Calculated properties

Ti-Bi compound TiBi2 (space group Fddd) by r2SCAN => compression modulus 78 GPa
Sr2CaIn2As4 (space group C2/m) by r2SCAN+rVV10 => compression modulus 46 GPa
AgSb4Se7 (space group P-3m1) by r2SCAN+rVV10 => compression modulus 39 GPa
silver zinc fluoride (AgZnF5) (space group P-1) by r2SCAN => compression modulus 25 GPa